Simulation summary

r²SCAN+rVV10 run on Ba5Ga4Te4S7 [Imm2, No. 44] finished: Psp = 22.9 μC/cm², upper bound on the polarization switching barrier = 155 meV per atom, upper bound on the polar well depth = 155 meV per atom, upper bound on the theoretical polarization switching field = 59.6 MV/cm, energy difference ΔE (non-polar reference minus polar structure) = 155 meV per atom
r²SCAN run on Bi3HfNbO9 [P2_1, No. 4] finished: Psp = 54.6 μC/cm², upper bound on the polarization switching barrier = 30.6 meV per atom, upper bound on the polar well depth = 30.6 meV per atom, upper bound on the theoretical polarization switching field = 9.7 MV/cm, energy difference ΔE (non-polar reference minus polar structure) = 30.6 meV per atom
r²SCAN run on Li2TaNbO6 [R3, No. 146] finished: Psp = 72.3 μC/cm², upper bound on the polarization switching barrier = 20.7 meV per atom, upper bound on the polar well depth = 20.7 meV per atom, upper bound on the theoretical polarization switching field = 10.0 MV/cm, energy difference ΔE (non-polar reference minus polar structure) = 20.7 meV per atom